DFT results

r2SCAN run on full-Heusler SnTiCo2 finished: square root of the per-axis mean-square displacement (MSD) of Co at 0 K = 0.040 angstrom, square root of the per-axis mean-square displacement (MSD) of Ti at 0 K = 0.040 angstrom, square root of the per-axis mean-square displacement (MSD) of Sn at 0 K = 0.032 angstrom
r2SCAN+U run on orthorhombic manganese orthovanadate finished: square root of the per-axis mean-square displacement (MSD) of Mn at 0 K = 0.045 angstrom, square root of the per-axis mean-square displacement (MSD) of V at 0 K = 0.038 angstrom, square root of the per-axis mean-square displacement (MSD) of O at 0 K = 0.059 angstrom
r2SCAN run on alpha-cristobalite gallium phosphate finished: square root of the per-axis mean-square displacement (MSD) of Ga at 0 K = 0.042 angstrom, square root of the per-axis mean-square displacement (MSD) of P at 0 K = 0.043 angstrom, square root of the per-axis mean-square displacement (MSD) of O at 0 K = 0.064 angstrom
r2SCAN+rVV10 run on NiTaTe5 (Cmcm) finished: square root of the per-axis mean-square displacement (MSD) of Ni at 0 K = 0.042 angstrom, square root of the per-axis mean-square displacement (MSD) of Ta at 0 K = 0.030 angstrom, square root of the per-axis mean-square displacement (MSD) of Te at 0 K = 0.038 angstrom
r2SCAN run on H-lanthanum borate (P21/m) finished: square root of the per-axis mean-square displacement (MSD) of La at 0 K = 0.033 angstrom, square root of the per-axis mean-square displacement (MSD) of B at 0 K = 0.053 angstrom, square root of the per-axis mean-square displacement (MSD) of O at 0 K = 0.062 angstrom
r2SCAN run on Rh2FeSe4 (C2/m) finished: square root of the per-axis mean-square displacement (MSD) of Fe at 0 K = 0.051 angstrom, square root of the per-axis mean-square displacement (MSD) of Rh at 0 K = 0.035 angstrom, square root of the per-axis mean-square displacement (MSD) of Se at 0 K = 0.040 angstrom
r2SCAN run on CaTaAsO6 (P-31c) finished: square root of the per-axis mean-square displacement (MSD) of Ca at 0 K = 0.049 angstrom, square root of the per-axis mean-square displacement (MSD) of Ta at 0 K = 0.031 angstrom, square root of the per-axis mean-square displacement (MSD) of As at 0 K = 0.034 angstrom, square root of the per-axis mean-square displacement (MSD) of O at 0 K = 0.054 angstrom
r2SCAN+rVV10 run on NbBa3As3O (Pnma) finished: square root of the per-axis mean-square displacement (MSD) of Ba at 0 K = 0.041 angstrom, square root of the per-axis mean-square displacement (MSD) of Nb at 0 K = 0.036 angstrom, square root of the per-axis mean-square displacement (MSD) of As at 0 K = 0.047 angstrom, square root of the per-axis mean-square displacement (MSD) of O at 0 K = 0.060 angstrom
r2SCAN run on V8N (P42/mnm) finished: square root of the per-axis mean-square displacement (MSD) of V at 0 K = 0.040 angstrom, square root of the per-axis mean-square displacement (MSD) of N at 0 K = 0.050 angstrom
r2SCAN+rVV10 run on KGe3As3 (Pnma) finished: square root of the per-axis mean-square displacement (MSD) of K at 0 K = 0.070 angstrom, square root of the per-axis mean-square displacement (MSD) of Ge at 0 K = 0.044 angstrom, square root of the per-axis mean-square displacement (MSD) of As at 0 K = 0.044 angstrom
r2SCAN run on dicalcium plumbide (Pnma) finished: square root of the per-axis mean-square displacement (MSD) of Ca at 0 K = 0.059 angstrom, square root of the per-axis mean-square displacement (MSD) of Pb at 0 K = 0.038 angstrom
r2SCAN run on beta-sodium gallate finished: square root of the per-axis mean-square displacement (MSD) of Na at 0 K = 0.064 angstrom, square root of the per-axis mean-square displacement (MSD) of Ga at 0 K = 0.038 angstrom, square root of the per-axis mean-square displacement (MSD) of O at 0 K = 0.059 angstrom
r2SCAN run on ZrAuIn (F-43m) finished: square root of the per-axis mean-square displacement (MSD) of Zr at 0 K = 0.035 angstrom, square root of the per-axis mean-square displacement (MSD) of Au at 0 K = 0.030 angstrom, square root of the per-axis mean-square displacement (MSD) of In at 0 K = 0.036 angstrom
r2SCAN run on τ-Ni21Zr2B6 finished: square root of the per-axis mean-square displacement (MSD) of Zr at 0 K = 0.035 angstrom, square root of the per-axis mean-square displacement (MSD) of Ni at 0 K = 0.039 angstrom, square root of the per-axis mean-square displacement (MSD) of B at 0 K = 0.059 angstrom
r2SCAN run on Rb2CdSe2O6 (R-3m) finished: square root of the per-axis mean-square displacement (MSD) of Rb at 0 K = 0.051 angstrom, square root of the per-axis mean-square displacement (MSD) of Cd at 0 K = 0.040 angstrom, square root of the per-axis mean-square displacement (MSD) of Se at 0 K = 0.041 angstrom, square root of the per-axis mean-square displacement (MSD) of O at 0 K = 0.068 angstrom
r2SCAN+rVV10 run on CrH2C4PO4 (Cmce) finished: square root of the per-axis mean-square displacement (MSD) of Cr at 0 K = 0.047 angstrom, square root of the per-axis mean-square displacement (MSD) of H at 0 K = 0.153 angstrom, square root of the per-axis mean-square displacement (MSD) of C at 0 K = 0.068 angstrom, square root of the per-axis mean-square displacement (MSD) of P at 0 K = 0.060 angstrom, square root of the per-axis mean-square displacement (MSD) of O at 0 K = 0.087 angstrom